DFT results

hexagonal La$_{2}$O$_{2}$Te (P6$_{3}$/mmc) | r2SCAN meta-GGA | constant-volume heat capacity at 50 K 34.5 J/(mol K) | constant-volume heat capacity at 100 K 70.5 J/(mol K) | constant-volume heat capacity at 200 K 102.0 J/(mol K) | constant-volume heat capacity at 298 K 113.0 J/(mol K) | constant-volume heat capacity at 600 K 121.5 J/(mol K) | constant-volume heat capacity at 1000 K 123.5 J/(mol K)
tetragonal Y$_{3}$Al$_{2}$ intermetallic (P4$_{2}$/mnm) | r2SCAN meta-GGA | constant-volume heat capacity at 50 K 40.0 J/(mol K) | constant-volume heat capacity at 100 K 83.5 J/(mol K) | constant-volume heat capacity at 200 K 111.0 J/(mol K) | constant-volume heat capacity at 298 K 118.0 J/(mol K) | constant-volume heat capacity at 600 K 123.0 J/(mol K) | constant-volume heat capacity at 1000 K 124.0 J/(mol K)
D022 HfGa$_{3}$ | r2SCAN meta-GGA | constant-volume heat capacity at 50 K 34.4 J/(mol K) | constant-volume heat capacity at 100 K 70.8 J/(mol K) | constant-volume heat capacity at 200 K 90.8 J/(mol K) | constant-volume heat capacity at 298 K 95.6 J/(mol K) | constant-volume heat capacity at 600 K 98.8 J/(mol K) | constant-volume heat capacity at 1000 K 99.2 J/(mol K)
tetragonal AgBiOSe (P4/nmm) | r2SCAN meta-GGA | constant-volume heat capacity at 50 K 43.2 J/(mol K) | constant-volume heat capacity at 100 K 68.0 J/(mol K) | constant-volume heat capacity at 200 K 86.8 J/(mol K) | constant-volume heat capacity at 298 K 93.2 J/(mol K) | constant-volume heat capacity at 600 K 98.0 J/(mol K) | constant-volume heat capacity at 1000 K 99.2 J/(mol K)
tetragonal Sr$_{2}$SbH (P4/nmm) | r²SCAN+rVV10 | constant-volume heat capacity at 50 K 38.8 J/(mol K) | constant-volume heat capacity at 100 K 62.0 J/(mol K) | constant-volume heat capacity at 200 K 73.6 J/(mol K) | constant-volume heat capacity at 298 K 80.4 J/(mol K) | constant-volume heat capacity at 600 K 92.4 J/(mol K) | constant-volume heat capacity at 1000 K 96.8 J/(mol K)
hexagonal NiSe (P63/mmc) | r2SCAN meta-GGA | constant-volume heat capacity at 50 K 14.0 J/(mol K) | constant-volume heat capacity at 100 K 33.4 J/(mol K) | constant-volume heat capacity at 200 K 44.8 J/(mol K) | constant-volume heat capacity at 298 K 47.4 J/(mol K) | constant-volume heat capacity at 600 K 49.2 J/(mol K) | constant-volume heat capacity at 1000 K 49.6 J/(mol K) [lab value: NiSe (phase not stated): heat capacity 53.4 J/(mol K) (298 K)]
orthorhombic strontium lanthanum silver sulfide (SrLaAgS$_{3}$) (Pnma) | r²SCAN+rVV10 | constant-volume heat capacity at 50 K 50.4 J/(mol K) | constant-volume heat capacity at 100 K 97.8 J/(mol K) | constant-volume heat capacity at 200 K 132.0 J/(mol K) | constant-volume heat capacity at 298 K 141.0 J/(mol K) | constant-volume heat capacity at 600 K 147.6 J/(mol K) | constant-volume heat capacity at 1000 K 148.8 J/(mol K)
monoclinic potassium rhenium iodide (K$_{2}$ReI$_{6}$) (P2$_{1}$/c) | r²SCAN+rVV10 | constant-volume heat capacity at 50 K 138.6 J/(mol K) | constant-volume heat capacity at 100 K 193.5 J/(mol K) | constant-volume heat capacity at 200 K 216.0 J/(mol K) | constant-volume heat capacity at 298 K 220.5 J/(mol K) | constant-volume heat capacity at 600 K 223.2 J/(mol K) | constant-volume heat capacity at 1000 K 224.1 J/(mol K)
tetragonal scandium carbide (Sc$_{3}$C$_{4}$) (P4/mnc) | r2SCAN meta-GGA | constant-volume heat capacity at 50 K 8.4 J/(mol K) | constant-volume heat capacity at 100 K 42.0 J/(mol K) | constant-volume heat capacity at 200 K 97.3 J/(mol K) | constant-volume heat capacity at 298 K 125.3 J/(mol K) | constant-volume heat capacity at 600 K 155.4 J/(mol K) | constant-volume heat capacity at 1000 K 166.6 J/(mol K)
Hg2Mn3O8 (C2/m) | r²SCAN+U | constant-volume heat capacity at 50 K 44 J/(mol K) | constant-volume heat capacity at 100 K 94 J/(mol K) | constant-volume heat capacity at 200 K 187 J/(mol K) | constant-volume heat capacity at 298 K 243 J/(mol K) | constant-volume heat capacity at 600 K 299 J/(mol K) | constant-volume heat capacity at 1000 K 315 J/(mol K)
monoclinic Sr$_{2}$Cu(PO$_{4}$)$_{2}$ (C2/m) | r2SCAN meta-GGA | constant-volume heat capacity at 50 K 44 J/(mol K) | constant-volume heat capacity at 100 K 108 J/(mol K) | constant-volume heat capacity at 200 K 181 J/(mol K) | constant-volume heat capacity at 298 K 225 J/(mol K) | constant-volume heat capacity at 600 K 286 J/(mol K) | constant-volume heat capacity at 1000 K 308 J/(mol K)
orthorhombic barium aluminum nitride (Ba$_{3}$Al$_{2}$N$_{4}$) (Pnna) | r2SCAN meta-GGA | constant-volume heat capacity at 50 K 50.4 J/(mol K) | constant-volume heat capacity at 100 K 91.8 J/(mol K) | constant-volume heat capacity at 200 K 147.6 J/(mol K) | constant-volume heat capacity at 298 K 178.2 J/(mol K) | constant-volume heat capacity at 600 K 210.6 J/(mol K) | constant-volume heat capacity at 1000 K 218.7 J/(mol K)
RbHf2Br9 (P2/c) | r²SCAN+rVV10 | constant-volume heat capacity at 50 K 164 J/(mol K) | constant-volume heat capacity at 100 K 239 J/(mol K) | constant-volume heat capacity at 200 K 281 J/(mol K) | constant-volume heat capacity at 298 K 290 J/(mol K) | constant-volume heat capacity at 600 K 298 J/(mol K) | constant-volume heat capacity at 1000 K 299 J/(mol K)
rhombohedral Ca$_{3}$SiO$_{5}$ (R3m) | r2SCAN meta-GGA | constant-volume heat capacity at 50 K 19.8 J/(mol K) | constant-volume heat capacity at 100 K 69.3 J/(mol K) | constant-volume heat capacity at 200 K 135.0 J/(mol K) | constant-volume heat capacity at 298 K 168.3 J/(mol K) | constant-volume heat capacity at 600 K 205.2 J/(mol K) | constant-volume heat capacity at 1000 K 216.9 J/(mol K) [lab value: heat capacity 41.01 cal/(mol K) (hatrurite, 298 K)]
BaGeSi3O9 (P-6c2) | r2SCAN meta-GGA | constant-volume heat capacity at 50 K 34 J/(mol K) | constant-volume heat capacity at 100 K 85 J/(mol K) | constant-volume heat capacity at 200 K 169 J/(mol K) | constant-volume heat capacity at 298 K 225 J/(mol K) | constant-volume heat capacity at 600 K 302 J/(mol K) | constant-volume heat capacity at 1000 K 330 J/(mol K)
monoclinic Sm(SO$_{4}$)(OH) (P2$_{1}$/c) | r2SCAN meta-GGA | constant-volume heat capacity at 50 K 22.4 J/(mol K) | constant-volume heat capacity at 100 K 56.0 J/(mol K) | constant-volume heat capacity at 200 K 97.6 J/(mol K) | constant-volume heat capacity at 298 K 124.8 J/(mol K) | constant-volume heat capacity at 600 K 164.8 J/(mol K) | constant-volume heat capacity at 1000 K 181.6 J/(mol K)